Calculated properties

PET-OMat corrected by r2SCAN, by classical dynamics gives HoPO4 (I41/amd) (remark: an upper limit) a log₁₀ of the oxygen self-diffusion coefficient (or its upper limit) from molecular dynamics with a DFT-corrected interatomic potential at 1200 K with 2% of O sites vacant of -8.39 cm²/s and a logarithm of the oxygen ion conductivity (or its upper limit) at 1200 K with 2% vacancies on the oxygen sublattice of -2.86 log₁₀ of S/cm.